Computed values

With HSE06, we obtain for CsScCdS3 [Cmcm] a photon energy at which the absorption coefficient reaches 10 μm⁻¹ of 3.681 eV, a reflectance at 589 nm of 16.29 %, an optical constant n at 589 nm of 2.354, a k (589 nm) of 0.000, an optical constant n at 193 nm of 2.218 and a k (193 nm) of 1.433.
With HSE06, we obtain for LaLu2TaO7 [Cmcm] (+0.75% (001) biaxial strain) a photon energy at which the absorption coefficient reaches 10 μm⁻¹ of 5.859 eV, a reflectance at 589 nm of 11.80 %, an optical constant n at 589 nm of 2.047, a k (589 nm) of 0.000, an optical constant n at 193 nm of 2.782 and a k (193 nm) of 0.611.
With r²SCAN, we obtain for InGeP [P3m1] (at the lattice parameters of AlGeP) a photon energy at which the absorption coefficient reaches 10 μm⁻¹ of 2.370 eV, a reflectance at 589 nm of 34.69 %, an optical constant n at 589 nm of 3.859, a k (589 nm) of 0.160, an optical constant n at 193 nm of 1.520 and a k (193 nm) of 2.941.
Calculations on BaSrNH [P63mc] (at the lattice parameters of BaCaNH) with HSE06 yield a photon energy at which the absorption coefficient reaches 10 μm⁻¹ of 2.881 eV, a reflectance at 589 nm of 21.50 %, an optical constant n at 589 nm of 2.729, a k (589 nm) of 0.015, an optical constant n at 193 nm of 1.534 and a k (193 nm) of 1.312.
Calculations on Ca2SnO4 [Fddd] (at the lattice parameters of Sr2SnO4) with r²SCAN yield a photon energy at which the absorption coefficient reaches 10 μm⁻¹ of 3.761 eV, a reflectance at 589 nm of 9.969 %, an optical constant n at 589 nm of 1.923, a k (589 nm) of 0.000, an optical constant n at 193 nm of 2.108 and a k (193 nm) of 0.584.
With HSE06, we obtain for LiSrP [P63/mmc] (at the lattice parameters of LiSrAs) a photon energy at which the absorption coefficient reaches 10 μm⁻¹ of 2.996 eV, a reflectance at 589 nm of 25.10 %, an optical constant n at 589 nm of 3.008, a k (589 nm) of 0.005, an optical constant n at 193 nm of 1.749 and a k (193 nm) of 1.675.
Calculations on Ba2BiSbO6 [R-3] with HSE06 yield a photon energy at which the absorption coefficient reaches 10 μm⁻¹ of 3.985 eV, a reflectance at 589 nm of 13.23 %, an optical constant n at 589 nm of 2.144, a k (589 nm) of 0.000, an optical constant n at 193 nm of 1.953 and a k (193 nm) of 0.813.
With HSE06, we obtain for AlB2N2P [P3m1] a photon energy at which the absorption coefficient reaches 10 μm⁻¹ of 4.260 eV, a reflectance at 589 nm of 18.26 %, an optical constant n at 589 nm of 2.493, a k (589 nm) of 0.000, an optical constant n at 193 nm of 2.866 and a k (193 nm) of 0.641.
Calculations on Hg4Se3S [Cm] with r2SCAN+D4 yield a photon energy at which the absorption coefficient reaches 10 μm⁻¹ of 2.560 eV, an optical constant n at 589 nm of 3.423, a k (589 nm) of 0.172, an optical constant n at 193 nm of 1.152 and a k (193 nm) of 1.961.
With r²SCAN, we obtain for Ti3Si4C7 [R3m] (at 3 gigapascals) a photon energy at which the absorption coefficient reaches 10 μm⁻¹ of 1.526 eV, a reflectance at 589 nm of 33.80 %, an optical constant n at 589 nm of 3.598, a k (589 nm) of 0.774, an optical constant n at 193 nm of 2.520 and a k (193 nm) of 1.502.
With PBEsol, we obtain for Al6NP4As [P3m1] (at 2 gigapascals) a photon energy at which the absorption coefficient reaches 10 μm⁻¹ of 3.237 eV, a reflectance at 589 nm of 28.61 %, an optical constant n at 589 nm of 3.293, a k (589 nm) of 0.141, an optical constant n at 193 nm of 1.548 and a k (193 nm) of 2.736.
With HSE06, we obtain for CuHg2AlTe4 [Pmn21] (-3% uniaxial strain along [100], other dimensions held) a photon energy at which the absorption coefficient reaches 10 μm⁻¹ of 2.288 eV, a reflectance at 589 nm of 31.37 %, an optical constant n at 589 nm of 3.509, a k (589 nm) of 0.348, an optical constant n at 193 nm of 1.875 and a k (193 nm) of 2.315.
With PBEsol, we obtain for GaAl2B2P5 [R3m] (at the lattice parameters of GaAl2B2As5) a photon energy at which the absorption coefficient reaches 10 μm⁻¹ of 2.331 eV, a reflectance at 589 nm of 35.77 %, an optical constant n at 589 nm of 3.957, a k (589 nm) of 0.264, an optical constant n at 193 nm of 1.284 and a k (193 nm) of 2.705.
Calculations on AlAsSiS [P3m1] (+0.5% (0001) biaxial strain) with HSE06+D3 yield a photon energy at which the absorption coefficient reaches 10 μm⁻¹ of 3.310 eV, a reflectance at 589 nm of 22.73 %, an optical constant n at 589 nm of 2.822, a k (589 nm) of 0.000, an optical constant n at 193 nm of 2.314 and a k (193 nm) of 1.947.
With r²SCAN, we obtain for Ta2VO6 [P42/mnm] (remark: not the ground state) a photon energy at which the absorption coefficient reaches 10 μm⁻¹ of 1.090 eV, a reflectance at 589 nm of 13.60 %, an optical constant n at 589 nm of 1.801 and an optical constant n at 193 nm of 2.204.
With r²SCAN, we obtain for BaAl2TiO6 [R-3] a photon energy at which the absorption coefficient reaches 10 μm⁻¹ of 4.040 eV, a reflectance at 589 nm of 10.43 %, an optical constant n at 589 nm of 1.954, a k (589 nm) of 0.000, an optical constant n at 193 nm of 2.174 and a k (193 nm) of 0.409.
With PBEsol, we obtain for B2AsP [P-4m2] (4:4 superlattice) a photon energy at which the absorption coefficient reaches 10 μm⁻¹ of 3.381 eV, a reflectance at 589 nm of 29.67 %, an optical constant n at 589 nm of 3.393, a k (589 nm) of 0.004, an optical constant n at 193 nm of 2.554 and a k (193 nm) of 3.546.
With MS0, we obtain for MgCdAgInS4 [Cm] (shear strain of +5.4% between the [001] and [010] directions) a photon energy at which the absorption coefficient reaches 10 μm⁻¹ of 3.268 eV, a reflectance at 589 nm of 17.80 %, an optical constant n at 589 nm of 2.445, a k (589 nm) of 0.171, an optical constant n at 193 nm of 2.232 and a k (193 nm) of 1.286.
With PBEsol, we obtain for BeHgPb2S4 [P-42m] a photon energy at which the absorption coefficient reaches 10 μm⁻¹ of 1.521 eV, a reflectance at 589 nm of 31.45 %, an optical constant n at 589 nm of 3.213, a k (589 nm) of 0.998, an optical constant n at 193 nm of 1.482 and a k (193 nm) of 1.721.
With r²SCAN, we obtain for wolframite-type GaTaO4 [P2/c] a photon energy at which the absorption coefficient reaches 10 μm⁻¹ of 4.648 eV, a reflectance at 589 nm of 14.58 %, an optical constant n at 589 nm of 2.236, a k (589 nm) of 0.000, an optical constant n at 193 nm of 2.079 and a k (193 nm) of 1.282.
With PBEsol, we obtain for SrCa2WN4 [Pmn21] a photon energy at which the absorption coefficient reaches 10 μm⁻¹ of 3.341 eV and a k (589 nm) of 0.000.
Calculations on CCl4 [I-42m] with r2SCAN+D3(BJ) yield a photon energy at which the absorption coefficient reaches 10 μm⁻¹ of 5.980 eV, a reflectance at 589 nm of 7.817 %, an optical constant n at 589 nm of 1.776, a k (589 nm) of 0.000, an optical constant n at 193 nm of 2.233 and a k (193 nm) of 0.316.
Calculations on Rb4Te3Se [Pm] with HSE06 yield a photon energy at which the absorption coefficient reaches 10 μm⁻¹ of 2.376 eV, a reflectance at 589 nm of 20.84 %, an optical constant n at 589 nm of 2.680, a k (589 nm) of 0.021, an optical constant n at 193 nm of 1.913 and a k (193 nm) of 1.427.
With PBEsol, we obtain for NaCuIn2Se4 [Fmm2] a photon energy at which the absorption coefficient reaches 10 μm⁻¹ of 1.432 eV, a reflectance at 589 nm of 24.30 %, an optical constant n at 589 nm of 2.692, a k (589 nm) of 0.771, an optical constant n at 193 nm of 1.828 and a k (193 nm) of 2.015.